DFT results

CaGa2Pt (Cmcm) by DFT-r2SCAN => volume of the conventional unit cell 305.3 Å³, number of atoms in the cell 16
manganese tungstate (MnWO4) (I41/a) by r²SCAN+U => volume of the conventional unit cell (24 atoms) 277.2 Å³, volume per atom 11.55 Å³